Calculated properties

Crystal & Method & Remark & Result \\
\hline
MgTiO$_3$ (01-12) (R-3)/ScAl$_3$N$_4$ (010) (Cm) [wurtzite (11-20)] heterointerface & r2SCAN+rVV10 with HSE06 band edges & - & valence band discontinuity ΔE$_v$ (positive if higher in MgTiO$_3$) -1.50 eV; conduction band discontinuity ΔE$_c$ (positive if higher in MgTiO$_3$) -1.28 eV \\
P-4m2 InGaAs2(100) [zincblende (110)] on P-4m2 InGaP2(112) [zincblende (110)], fit 4 & r2SCAN+rVV10 & not checked against measurements & valence band discontinuity ΔE$_v$ (positive if higher in InGaAs$_2$) 0.47 eV; conduction band discontinuity ΔE$_c$ (positive if higher in InGaAs$_2$) -0.68 eV \\
P3121 Se(10-10) on F-43m InP(111)A, fit 2 & r2SCAN+rVV10 with HSE06 band edges & - & valence band discontinuity ΔE$_v$ (positive if higher in Se) 0.354 eV; conduction band discontinuity ΔE$_c$ (positive if higher in Se) 0.547 eV \\
ZrO$_2$ (100) (Pca2$_1$)/MgTi$_2$O$_5$ (110) (Cmcm) heterointerface & r2SCAN+rVV10 with HSE06 band edges & - & valence band discontinuity ΔE$_v$ (positive if higher in ZrO$_2$) 0.05 eV; conduction band discontinuity ΔE$_c$ (positive if higher in ZrO$_2$) 1.10 eV \\
CdSnAs$_2$ (110) (I-42d)/ZnTe (110) (F-43m) heterointerface & r2SCAN+rVV10 & not checked against measurements & valence band discontinuity ΔE$_v$ (positive if higher in CdSnAs$_2$) 0.05 eV; conduction band discontinuity ΔE$_c$ (positive if higher in CdSnAs$_2$) -1.53 eV \\
P4/nmm LaCuOSe(102) on F-43m AlAs(110) & r2SCAN+rVV10 with HSE06 band edges & - & valence band discontinuity ΔE$_v$ (positive if higher in LaCuOSe) -0.04 eV; conduction band discontinuity ΔE$_c$ (positive if higher in LaCuOSe) 0.61 eV \\
CdSnP$_2$ (110) (I-42d)/BeTe (110) (F-43m) heterointerface & r2SCAN+rVV10 with HSE06 band edges & not checked against measurements & valence band discontinuity ΔE$_v$ (positive if higher in CdSnP$_2$) -0.09 eV; conduction band discontinuity ΔE$_c$ (positive if higher in CdSnP$_2$) -1.27 eV \\
CaO (100) (Fm-3m)/BaSiO$_3$ (001) (P2$_1$2$_1$2$_1$) heterointerface & r2SCAN+rVV10 with HSE06 band edges & - & valence band discontinuity ΔE$_v$ (positive if higher in CaO) 1.93 eV; conduction band discontinuity ΔE$_c$ (positive if higher in CaO) 0.787 eV \\
I4/mmm OsAl2(001) on P63/mmc CuScO2(10-10) & r2SCAN+rVV10 with HSE06 band edges & - & valence band discontinuity ΔE$_v$ (positive if higher in OsAl$_2$) 1.45 eV; conduction band discontinuity ΔE$_c$ (positive if higher in OsAl$_2$) -1.17 eV \\
AgScO$_2$ (01-12) (R-3m)/Ge (100) (Fd-3m) heterointerface & r2SCAN+rVV10 with HSE06 band edges & - & valence band discontinuity ΔE$_v$ (positive if higher in AgScO$_2$) -2.36 eV; conduction band discontinuity ΔE$_c$ (positive if higher in AgScO$_2$) 0.49 eV \\
SrHfO$_3$ (010) (Pnma)/Al$_2$O$_3$ (100) (C2/m) heterointerface & r2SCAN+rVV10 with HSE06 band edges & - & valence band discontinuity ΔE$_v$ (positive if higher in SrHfO$_3$) -0.04 eV; conduction band discontinuity ΔE$_c$ (positive if higher in SrHfO$_3$) -0.94 eV \\
SnO$_2$ (110) (P4$_2$/mnm)/Sr$_3$GaN$_3$ (10-11) (P6$_3$/m) heterointerface & r2SCAN+rVV10 with HSE06 band edges & - & valence band discontinuity ΔE$_v$ (positive if higher in SnO$_2$) -2.58 eV; conduction band discontinuity ΔE$_c$ (positive if higher in SnO$_2$) -1.15 eV \\
Fm-3m BaO(100) on P63/mmc BaAgP(10-10) & r2SCAN+rVV10 with HSE06 band edges & - & valence band discontinuity ΔE$_v$ (positive if higher in BaO) -2.14 eV; conduction band discontinuity ΔE$_c$ (positive if higher in BaO) 0.349 eV \\
Ca$_2$GeO$_4$ (100) (Pnma)/SrMg$_2$As$_2$ (10-11) (P-3m1) heterointerface & r2SCAN+rVV10 with HSE06 band edges & - & valence band discontinuity ΔE$_v$ (positive if higher in Ca$_2$GeO$_4$) -3.54 eV; conduction band discontinuity ΔE$_c$ (positive if higher in Ca$_2$GeO$_4$) 0.06 eV \\
P4/nmm LaOBr(001) on R-3m Bi2Se3(0001) & r2SCAN+rVV10 with HSE06 band edges & - & valence band discontinuity ΔE$_v$ (positive if higher in LaOBr) -1.89 eV; conduction band discontinuity ΔE$_c$ (positive if higher in LaOBr) 2.92 eV \\
SnS$_2$ (0001) (P-3m1)/RbTmS$_2$ (10-14) (R-3m) heterointerface & r2SCAN+rVV10 with HSE06 band edges & 4f levels left out & valence band discontinuity ΔE$_v$ (positive if higher in SnS$_2$) -1.68 eV; conduction band discontinuity ΔE$_c$ (positive if higher in SnS$_2$) -2.58 eV \\